First-principles data

When chalcopyrite AgInSe2 [I-42d] is calculated with GAM, the unit-cell volume (Z = 4) is 495.0 Å³ and the volume per atom is 30.94 Å³.

We ran r2SCAN meta-GGA on Fe6ZnGe [P-6m2] and found that its volume of the unit cell (Z = 1) is 97.52 Å³ and its volume per atom is 12.19 Å³.

We ran r²SCAN+rVV10 on SrSn2O3 [Pnma] and found that its conventional cell volume (Z = 4) is 469.7 Å³.

We ran r2SCAN meta-GGA on rhodium diantimonide [P21/c] and found that its unit cell volume (Z = 4) is 266.0 Å³ and its volume per atom is 22.17 Å³.

We ran r²SCAN+SOC on W3TiSi8 [P4/mmm] and found that its volume of the conventional unit cell (12 atoms) is 162.3 Å³.

We ran MACE-MPA-0 (machine-learned potential) on Sc3PS2 [C2/c] and found that its unit cell volume (Z = 4) is 431.6 Å³ and its volume per atom is 17.98 Å³.

When NaAg2CrF6 [P21/c] is calculated with PBE+U, the cell volume V is 280.0 Å³ and the number of atoms in the cell is 20.

We ran r2SCAN meta-GGA on Y5Cu [C2/m] and found that its volume of the conventional unit cell (Z = 2) is 351.4 Å³.

We ran N12 on Ca2Ta2Ni11Pd [I4/mmm] and found that its unit cell volume (32 atoms) is 417.7 Å³ and its volume per atom is 13.05 Å³.

When LiBa2AgP2 [P-6m2] is calculated with r2SCAN meta-GGA, the unit cell volume (6 atoms) is 155.0 Å³.

When Al5PSb4 [R3m] is calculated with DFT-LDA, the unit-cell volume (hexagonal axes) is 810.4 Å³ and the number of formula units Z is 3.

We ran r2SCAN meta-GGA on Mg6Zn4Se2TeS7 [Pm] and found that its unit cell volume (20 atoms) is 458.4 Å³.

We ran PBE+D4 on InGa3As4 [Pmm2] and found that its unit-cell volume (8 atoms) is 194.5 Å³.

We ran DFT (PBEsol) on spinel zinc gallate [Fd-3m] and found that its unit-cell volume (Z = 8) is 582.6 Å³.

When AuRh7 [Fm-3m] is calculated with DFT (PBEsol), the conventional cell volume is 445.5 Å³ and the number of atoms in the cell is 32.

When BiI2 [I4/mmm] is calculated with vdW-DF-cx, the volume of the conventional unit cell is 198.9 Å³ and the number of formula units Z is 2.